Calculations on Pb2BrF3 [Pmn21] with optB86b-vdW yield a total spin moment of 0.00 μB/formula unit. With DFT (r2SCAN), we obtain for Zn7V6 [R-3m] a total magnetic moment of 0.00 μB/formula unit. With HSE06+D3, we obtain for CuSbTe2 [Pnma] a magnetic moment of 0.00 μB/formula unit. With PBEsol+SOC, we obtain for PtIrNiCr [Pmmm] (remark: another spin order may be lower) a magnetic moment of 1.70 μB/formula unit. Calculations on CaMgO2 [Cmc21] with DFT (r2SCAN) yield a magnetic moment of 0.00 μB/formula unit. Calculations on BaTe3 [P-421m] with r2SCANh yield a magnetic moment of 0.00 μB per formula unit. Calculations on Ca2P2S6 [C2/m] with DFT (r2SCAN) yield a magnetic moment of 0.00 μB/formula unit. With vdW-DF, we obtain for AuLiNi6Pt4 [I4/mmm] (remark: another spin order may be lower) a total spin moment of 4.26 μB per formula unit. With DFT (r2SCAN), we obtain for KSiBH6 [R3m] a net magnetic moment of 0.00 μB per formula unit. With DFT (r2SCAN), we obtain for W3SiN5 [P-62m] a total magnetic moment of 0.00 μB/formula unit. Calculations on CuCoPtSc [Pmmm] with DFT (r2SCAN) (remark: another spin order may be lower) yield a net moment of 0.95 μB/formula unit. Calculations on Fe4Sc3Ge4 [Immm] with DFT (r2SCAN) yield a total magnetic moment of 0.00 μB/formula unit. Calculations on Ru2MgO6 [P321] with DFT (r2SCAN) yield a net moment of 0.01 μB/formula unit. Calculations on YRh2PtGa2 [Cmmm] with DFT (r2SCAN) yield a magnetic moment of 0.00 μB/formula unit. Calculations on Zn2AuAg [Fm-3m] with DFT (r2SCAN) yield a net moment per formula unit of 0.00 μB. With DFT (r2SCAN), we obtain for Eu3S4 [I-43d] a net moment per formula unit of 19.00 μB. Calculations on PdFe2Pt [P4/mmm] with mBEEF yield a total spin moment of 7.04 μB per formula unit. Calculations on Sr3Fe2RuO9 [P4/mmm] with r2SCAN+U yield a magnetic moment of 0.00 μB/formula unit. With r2SCAN+rVV10, we obtain for HfThO4 [I41/a] a magnetic moment per formula unit of 0.00 μB. Calculations on GaFeRhCo [Pmmm] with hybrid DFT (HSE06) (remark: another spin order may be lower) yield a net moment of 5.13 μB/formula unit. Calculations on Ca2NiN2 [I4/mmm] with hybrid DFT (HSE06) yield a total spin moment per formula unit of 0.00 μB. Calculations on TaFePb4O8 [Cmmm] with DFT (r2SCAN) (remark: another spin order may be lower) yield a net moment of 5.00 μB/formula unit. Calculations on YPd [Pm-3m] with DFT (r2SCAN) yield a net moment of 0.00 μB/formula unit. Calculations on CrSeBr [P3m1] with r2SCAN+rVV10 yield a total magnetic moment per formula unit of 3.0 μB.